Simulation summary

crystal  symmetry  case  method  remark  result
FePt2Ni  P4/mmm, #123  -  PBEsol  -  minimum optical phonon frequency ω_min at the Γ point (imaginary modes negative) 103.5 cm-1
Ba4Sb6O19  I23, #197  point defect F_O, site 2a: 0 0 0  HSE06  further charges may be stable  (0/+1) charge transition level above the VBM 2.73 eV; (0/+1) charge transition level below the CBM 0.05 eV